At the DFT (r2SCAN) level, LaSc₂Pd₄Zn in R3̄m shows an absorption of a small sphere in water (400 to 700 nm) of 24 μm²/μm³ and an absorption of a small sphere in water (700 to 1350 nm) of 4.8 μm²/μm³. According to DFT (r2SCAN), TiC on α-Ga2O3(0001) has an interface energy of -2.88 J/m². At the DFT (r2SCAN) level, Ag2HgGeS4 in I-4 shows a mean electron mass of 0.12 electron masses. According to r²SCAN+rVV10, La₄P₂Se in R3̄m has a nearest neighbours (La–P) of 2.95 Å and a nearest neighbours (La–Se) of 3.09 Å. According to r²SCAN+DMFT at 600 K with a fixed double counting, Sc3Co4Pd2In3 in I4/mmm (double counting: fixed, bands: r2scan, kelvin: 600) has a magnetic ions' share of the states at the poorer edge of the gap by DMFT, taken as 0 if there is no gap or a wide band sets it of 0.00 %. According to r²SCAN+rVV10, Rb₃NaU₃Se₈ in C2/m has an effective density of valence states at 300 K of 3.4e+20 per cm³, a distance to the next valence band of its spin of 0.01 eV and a distance to the valence top of the other spin of 1.18 eV. According to HISS, the (100) Fe₇Si surface in I4/mmm (3.9 Å thick film) (remark: doubtful: the cells may be in different spin or electronic states, so their differences needn't come from the stated change) has a net moment of 2.51 μB per atom. At the LAK level, MoWGe4 in F222 shows a calculated band gap of 0.00 eV. At the r²SCAN+rVV10 level, C₁₂H₁₆OSe₂ in P1̄ shows a hole mass (at 8° from b) of 2.4 m_e, a hole mass (at 16° from the normal to the ab plane) of 9.1 m_e and a hole mass (at 14° from a) of 22 m_e. At the r²SCAN+U level, Mn₂TiO₆ in Pnnm shows a shear modulus of 126 GPa and a Young's modulus of 321 GPa. According to DFT (r2SCAN), Li2Y2Zn15 in R-3m has a shear modulus of 51 GPa and a Young's modulus of 126 GPa. According to OFR2, Ir₂Pt in I4/mmm has a calculated band gap of 0.00 eV.